First-principles data

Tl3ZrSb3S8 [R-3m] | r2SCAN+rVV10 | mean electron mass 0.20 electron masses
MnCu3Li3O8 [R-3m, no. 166] | DFT (r2SCAN) | mean electron mass 1.40 electron masses
Zn2Cd3S3Te2 [I-4m2, no. 119] | N12 | mean electron mass 0.10 electron masses
C10H6OS2 [P212121] | r2SCAN+rVV10 | mean electron mass 7.20 electron masses